| compound | space group | case | method | remark | result |
|---|---|---|---|---|---|
| yttrium iridium indium germanide Y4Ir2InGe4 | C2/m, #12 | - | DFT-r2SCAN | - | bandgap calculated with spin–orbit coupling (SOC) 0.00 eV |
| manganese palladium arsenide MnPdAs6 | C2/m, #12 | - | DFT-r2SCAN | - | Vzz at the Mn nucleus 1.18 ×10²¹ V/m²; η of the EFG at Mn 0.40; magnitude of the Mn quadrupole coupling constant 9.38 MHz; position of the highest-frequency peak in the manganese NQR spectrum 2.73 MHz |
| lanthanum rhodium gallium germanide La2Rh3GaGe4 | P-4m2, #115 | - | DFT-r2SCAN | - | magnitude of the Ga quadrupole coupling constant 19.4 MHz; position of the highest-frequency peak in the gallium NQR spectrum 9.71 MHz |
| intermetallic La3ScMg4 | P4/mmm, #123 | - | DFT-r2SCAN | - | magnetisation μ0M 0.028 T; spin polarization at the Fermi level 9 % |
| CuAgGeS3 | Cm, #8 | (001)-plane biaxial strain: -1.5% | DFT-PBEsol | - | total energy per atom referenced to zero strain 2.440 meV per atom; average in-plane stress (σxx + σyy)/2 (tensile > 0) -1.275 GPa |
| intermetallic Ti4PdCu | I422, #97 | - | PBEsol+DMFT | - | max. long-lived d moment (PM state) 0.279 μB; maximum equal-time d-shell moment 1.697 μB; QP mass enhancement 1.260 |
| calcium cadmium oxide Ca9CdO10 | C2/m, #12 | Li replacing Cd (Li_Cd), under the most favorable growth conditions for the defect | r²SCAN with HSE06 band edges | further charges may be stable | formation energy for EF in the middle of the band gap 0.02 eV |
| Sc2Ni3Si | P63/mmc | - | DFT-r2SCAN | - | color coordinate L* 79; a* (CIELAB colour) -2; b* coordinate in CIELAB colour space 1; metric chroma C*ab 2 |
| Co2IrO6 | P42/mnm | (101) surface, ending in O over Co, O and O, from the bulk band edges | DFT-HSE06 | - | valence band maximum below the vacuum level 6.56 eV |
| PtPdAl3 | P-3m1 | random alloy | DFT-r2SCAN | - | mean atomic volume 15.9 Å³/atom |
| CuPt-type InGaAs2 | - | - | HSE06+SOC | - | intrinsic carrier concentration at 300 K 5.8e+14 per cm³; intrinsic carrier concentration at 600 K 9.5e+16 per cm³; intrinsic carrier concentration at 900 K 7.4e+17 per cm³ |
| CaSc2Se4 | P2/m | - | HSE06+SOC | - | S (undoped, τ ∝ 1/DOS, 900 K) 106 μV/K |
| Ba2GaAsTe5 | Pnma, #62 | - | r²SCAN+rVV10 | - | effective mass of electrons 0.38 m_0 |
| manganese gallium niobium oxide MnGaNbO6 | P42nm, #102 | temperature: 600 K | r²SCAN+U | - | a-axis phonon thermal conductivity κph 4.3 W/(m K); κph ∥ b 4.3 W/(m K); κ_lat (c axis) 4.6 W/(m K) |
| lanthanum rhodium fluoride LaRhF7 | P21/c, #14 | - | DFT-r2SCAN | - | electron effective mass for density of states calculations 38 m_0; conduction-band effective DOS at 300 K 6e+21 per cm³; splitting between the lowest CB and the next like-spin CB 0.00 eV; effective mass of holes 20 m_0; hole DOS mass mdh 16 m_0; valence-band effective DOS at 300 K 1.7e+21 per cm³ |
| Gd2NF3 | Ibam | - | DFT-r2SCAN | - | average Bader volume of Gd 15.9 Å^3; average Bader volume of N 17.3 Å^3; average Bader volume of F 14.6 Å^3 |
| Ga4PAs2Sb | I-4, #82 | - | DFT-PBEsol | - | directional harmonic mean hole mass ⟨1/mh*⟩⁻¹ 0.080 m_0; isotropic shear modulus μ (Hill approximation) 41.47 GPa; Young's modulus (Voigt–Reuss–Hill average) 103.2 GPa; elastic constant C11 106.2 GPa; elastic constant C12 47.64 GPa |
| L10 NiFe | P4/mmm, #123 | uniaxial strain ε = -3% along [100] | PBEsol+DMFT | - | max. long-lived d moment (PM state) 2.143 μB; maximum equal-time d-shell moment 2.535 μB |
| Mn2CoSi | F-43m | on the lattice of Mn2RuSi | DFT-PBEsol | doubtful | lowest zone-center optical phonon frequency (negative if imaginary) 208.2 cm^-1 |
| intermetallic CaY4Cu5 | P4/mmm, #123 | - | DFT-r2SCAN | - | mean net atomic charge of Ca from Bader analysis 1.29 e; mean net atomic charge of Y from Bader analysis 1.51 e; mean net atomic charge of Cu from Bader analysis -1.46 e |
| C2H10N2O5 | P21212, #18 | (100)-plane biaxial strain: +2.4% | HSE06+BSE | - | binding energy Eb of the lowest-energy direct exciton 3.060 eV |
| intermetallic Li2MgHg3 | P4/mmm, #123 | - | DFT-r2SCAN | - | ratio of absorption cross-section to particle volume for a small sphere suspended in water at wavelengths of 400 to 700 nm 9.2 μm²/μm³; ratio of absorption cross-section to particle volume for a small sphere suspended in water at wavelengths of 700 to 1350 nm 1.9 μm²/μm³ |
| tantalum sulfide Ta3S5 | P1, #1 | As replacing S (As_S) (site 7 of 10), 1/20 substitution | PET-MAD-S 1.6 (machine-learned potential) | - | substitution energy 2.00 eV |
| La3Pt4Zn4 | Immm | Zn 2p core level, reference: zinc, in space group 194 | DFT-r2SCAN | - | Fermi-level-referenced binding energy (BE) 1021.26 eV; core-level shift -0.54 eV; core-level binding energy shift due to initial-state effects -0.60 eV; final-state relaxation component of ΔBE 0.06 eV |